formula & symmetry & system & functional & result \\
\hline
Sr3Cr(BO3)3 & R-3 & - & r²SCAN+U & magnetisation 0.19 T \\
GaAl2As3 & Cc & Ga vacancy & r²SCAN with HSE06 band edges & transition level above valence band (-1/-2) 0.77 eV; transition level below conduction band (-1/-2) 1.31 eV; transition level above valence band (-2/-3) 1.28 eV; transition level below conduction band (-2/-3) 0.79 eV \\
SnPbSr$_2$Se$_4$ & P2/m, No. 10 & - & r²SCAN+rVV10 & field gradient Vzz (Pb) 0.61 ×10²¹ V/m²; field gradient's asymmetry (Pb) 0.13; field gradient Vzz (Sn) 0.41 ×10²¹ V/m²; field gradient's asymmetry (Sn) 0.13 \\
Ti$_4$PdS$_8$ & C2/m, No. 12 & - & r²SCAN & shear modulus 35.3 GPa; Young's modulus 89.5 GPa; Poisson ratio 0.27; density 3.83 g/cm³; hydrostatic bulk modulus 60.7 GPa; universal anisotropy index 1.5 \\